Computed values

With r2SCAN with HSE06 band edges, we obtain for a Va_As center in aktashite (Hg3Cu6As4S12) (9b position, fractional coordinates 0.17, 0.12, 0.99, optimal growth conditions for forming the defect) a formation energy with Fermi level at valence band top (charge +1) of 1.50 eV, a formation energy with Fermi level at valence band top (charge -1) of 1.80 eV, a formation energy with Fermi level at valence band top (charge -2) of 2.76 eV and a formation energy with Fermi level at valence band top (charge -3) of 4.04 eV.